First-principles data

Ge<sub>2</sub>Bi<sub>2</sub>STe<sub>4</sub> (space group R3m) | vdW-DF-C09 | conventional cell volume (hexagonal axes): 810.3 Å³ | number of atoms in the cell: 27
KCuMnCl<sub>6</sub> (space group P312) | MACE-MPA-0 (machine-learned potential) | cell volume V (9 atoms): 246.1 Å³
InGaPSb (space group Pmm2) | PBE+D3(BJ) | cell volume: 108.2 Å³ | number of formula units Z: 1
PdAl<sub>2</sub> (space group Fm-3m) | LDA | unit cell volume (12 atoms): 199.6 Å³
Cu<sub>4</sub>Pd<sub>2</sub>Co<sub>8</sub>NiPt (space group I4/mmm) | LDA | cell volume: 358.4 Å³ | number of atoms in the cell: 32 | volume per atom: 11.20 Å³
BaAu<sub>4</sub>ZnIn (space group I-4m2) | GAM | unit cell volume (Z = 2): 329.5 Å³ | volume per atom: 23.53 Å³
Li<sub>2</sub>TeI<sub>4</sub>Br<sub>2</sub> (space group C2) | r2SCAN+D3(BJ) | volume of the conventional unit cell: 595.0 Å³ | number of formula units Z: 2
Cd<sub>2</sub>SeTe (space group Pmn2<sub>1</sub>) | r2SCAN | unit cell volume: 255.7 Å³ | number of formula units Z: 2 | volume per atom: 31.96 Å³
SrHg3Ti4O12 (space group Im-3) | r2SCAN | unit cell volume (40 atoms): 459.2 Å³
matlockite-type CaFCl | rev-vdW-DF2 | unit cell volume (6 atoms): 102.1 Å³
CuPt-ordered InGaP2 (space group R3m) | r2SCAN+rVV10 | cell volume (hexagonal axes): 273.0 Å³ | number of formula units Z: 3
Sr<sub>3</sub>Al<sub>2</sub>Si<sub>4</sub> (space group P-62m) | r2SCAN | volume of the unit cell (9 atoms): 216.0 Å³ | volume per atom: 24.00 Å³
Ta<sub>4</sub>CrC<sub>4</sub> (space group I4/m) | PBEsol | unit-cell volume: 205.1 Å³ | number of atoms in the cell: 18
Sr<sub>2</sub>Al<sub>2</sub>O<sub>5</sub> (space group P2<sub>1</sub>/c) | r2SCAN | cell volume (36 atoms): 491.4 Å³ | volume per atom: 13.65 Å³
LiMgBN<sub>2</sub> (space group I-4m2) | r2SCAN | cell volume V (Z = 2): 125.9 Å³
ZnTlGaO<sub>4</sub> (space group R3m) | PBE | volume of the unit cell (hexagonal axes, Z = 3): 267.8 Å³
B2 LuAu (space group Pm-3m) | PBE | conventional cell volume (Z = 1): 44.27 Å³
Ba2SbH (space group P4/nmm) | LDA | unit-cell volume (8 atoms): 237.7 Å³
Fe<sub>2</sub>NiPdN (space group P4/mmm) | r2SCAN | volume of the conventional unit cell (5 atoms): 56.15 Å³
GePb<sub>2</sub>C<sub>2</sub>Sn (space group I-4m2) | PBEsol | volume of the unit cell (12 atoms): 259.6 Å³
C<sub>7</sub>H<sub>5</sub>N<sub>3</sub>S<sub>6</sub> (space group P-1) | LDA | cell volume V: 522.0 Å³ | number of formula units Z: 2
NbVGaC (space group P-3m1) | r2SCAN | cell volume V: 105.4 Å³ | number of atoms in the cell: 8 | volume per atom: 13.18 Å³
Ba2YGaTe5 (space group Cmc21) | r2SCAN | unit cell volume (Z = 4): 1308 Å³
ZnNbF6 (space group R-3) | PET-MAD-S 1.6 (machine-learned potential) | cell volume V (hexagonal axes, 24 atoms): 318.7 Å³